{"compound": "MnCo4Ga3", "space_group": "R-3m", "method": "r2SCAN+rVV10", "remark": "other calculations of this phase find no net moment", "magnetic moment [μB/formula unit]": 5.74}
{"compound": "LaVO3", "space_group": "Pm-3m", "method": "MS2", "remark": "another spin order may be lower", "magnetic moment [μB per formula unit]": 2.0}
{"compound": "SnGeSi2", "space_group": "Cmcm", "method": "DFT-r2SCAN", "total spin moment per formula unit [μB]": 0.00}
{"compound": "Ba2ZnIn7", "space_group": "P4mm", "method": "r2SCAN+rVV10", "total spin moment per formula unit [μB]": 0.00}
{"compound": "Ca2Cd3Zn", "space_group": "P63/mmc", "method": "DFT-r2SCAN", "net magnetic moment [μB/formula unit]": 0.00}
{"compound": "CdZnGe2O6", "space_group": "R-3", "method": "DFT-r2SCAN", "net moment per formula unit [μB]": 0.00}
{"compound": "NbTe4", "space_group": "P4/mcc", "method": "r2SCAN+rVV10", "net magnetic moment [μB per formula unit]": 0.00}
{"compound": "SrNb2O6", "space_group": "Fm-3m", "method": "r2SCAN+rVV10", "net moment per formula unit [μB]": 0.00}
{"compound": "TiGa3Si2", "space_group": "Imm2", "method": "DFT-r2SCAN", "net magnetic moment [μB/formula unit]": 0.00}
{"compound": "Cs2Au3Sn2", "space_group": "R-3m", "method": "DFT-r2SCAN", "magnetic moment [μB/formula unit]": 0.00}
{"compound": "Sr2PrSbO6", "space_group": "Fm-3m", "method": "DFT-r2SCAN", "remark": "4f moments left out", "total magnetic moment [μB per formula unit]": 0.00}
{"compound": "Sr3CrO5", "space_group": "I4/mcm", "method": "DFT-r2SCAN", "remark": "other calculations of this phase find no net moment", "total spin moment [μB per formula unit]": 2.00}
{"compound": "Rb3PaNp2S6", "space_group": "C2/m", "method": "r2SCAN+rVV10", "net moment [μB/formula unit]": 0.00}
{"compound": "C15 LaPt2", "space_group": "Fd-3m", "method": "DFT-r2SCAN", "magnetic moment [μB/formula unit]": 0.00}
{"compound": "LiCd2InSe2S2", "space_group": "Pmc21", "method": "r2SCAN+rVV10", "magnetic moment [μB/formula unit]": 0.00}
{"compound": "Cs8LiZn10AsS16", "space_group": "P1", "method": "DFT-r2SCAN", "net moment per formula unit [μB]": 0.00}
{"compound": "Co4Ni2PtCu5", "space_group": "Pmm2", "method": "DFT-r2SCAN", "remark": "another spin order may be lower", "net moment per formula unit [μB]": 8.82}
{"compound": "Hf6C5", "space_group": "C2/m", "method": "r2SCAN+rVV10", "total magnetic moment per formula unit [μB]": 0.00}
{"compound": "K2UCl6", "space_group": "P-1", "method": "r2SCAN+U", "magnetic moment per formula unit [μB]": 2.00}
{"compound": "KAg2PS4", "space_group": "I-42m", "method": "DFT-r2SCAN", "magnetic moment [μB per formula unit]": 0.00}
{"compound": "Ta2O5", "space_group": "I4/mmm", "method": "DFT-r2SCAN", "net moment [μB/formula unit]": 0.00}
{"compound": "BaF2", "space_group": "P31m", "method": "DFT-PBE", "magnetic moment [μB per formula unit]": 0.00}
{"compound": "Li2Tl(CN)3", "space_group": "Cm", "method": "DFT-r2SCAN", "net moment [μB/formula unit]": 0.00}
{"compound": "berlinite (AlPO4)", "space_group": "P3121", "method": "DFT-r2SCAN", "total magnetic moment [μB per formula unit]": 0.00}
{"compound": "Ni2Cu", "space_group": "P2/m", "method": "TM", "remark": "another spin order may be lower", "total magnetic moment per formula unit [μB]": 0.95}
{"compound": "Mg2ScTaN4", "space_group": "I-4m2", "method": "DFT-r2SCAN", "total magnetic moment [μB per formula unit]": 0.00}
{"compound": "NaTl2CoCl6", "space_group": "Fm-3m", "method": "r2SCAN+rVV10", "net magnetic moment per f.u. [μ_B]": 0.00}
{"compound": "SrPb4Bi5Cu5O10Se5", "space_group": "P4/n", "method": "DFT-r2SCAN", "total magnetic moment [μB per formula unit]": 0.00}
{"compound": "Cs2Cd2O3", "space_group": "C2/m", "method": "r2SCANh", "net moment [μB/formula unit]": 0.00}
{"compound": "Ba2AlV2F11", "space_group": "P32", "method": "r2SCAN+U", "total magnetic moment [μB per formula unit]": 0.00}
{"compound": "MoRu3Co2", "space_group": "P-6m2", "method": "DFT (LDA)", "remark": "another spin order may be lower", "net moment [μB/formula unit]": 1.79}
{"compound": "AgMg2AlS4", "space_group": "Pmn21", "method": "DFT-r2SCAN", "total magnetic moment [μB/formula unit]": 0.00}